Ba0.5Sr0.5TiO3/LaScO3 heterostructure, strained to Sr0.5Ca0.5ZrO3 (001) / a dielectric-dependent hybrid + spin-orbit coupling / hole barrier from the first layer into the second: 0.449 eV / theoretical first layer's gap: 3.122 eV / theoretical second layer's gap: 6.162 eV
CsVN2 (Fd-3m, #227), (331) surface / r²SCAN+rVV10 / surface energy: 1.5 J/m2
V2WMoC3 (Cm) / r2SCAN / electrons per atom (filled shells, C 2p): 3.3 / band centre from the Fermi level (filled shells, C 2p): -5.35 eV
RuAl(110) on TeO2(100) (paratellurite structure) / r²SCAN+rVV10 (remark: this method failed its lab check) / work of separation: 1.43 J/m² / work of adhesion (at most twice the metal's surface energy): 1.43 J/m² / contact angle: 118 degrees
AsSb (P63/mmc, #194) / LDA (VWN) / density of states within about 0.2 eV of the Fermi level: 0.456 states/eV per atom / mean Fermi velocity: 9.431 10⁵ m/s
Fm-3m Au(100) on Pm-3m BaNbO3(100), fit 2 / r²SCAN+rVV10 / work of separation: 1.82 J/m² / shortest distance across: 3.52 Å / contact potential: 3.03 eV
Na3Ba(O2)4 (I4/mmm, #139) / r2SCAN / colour CIELAB (L*): 24 / colour CIELAB (a*): 29 / colour CIELAB (b*): 9 / colour CIELAB (C*): 31
Mg6AgSn5 (Cmmm, #65), 119Sn Mössbauer parameters / r2SCAN / mean isomer shift against CaSnO3 or SnO2: 2.46 mm/s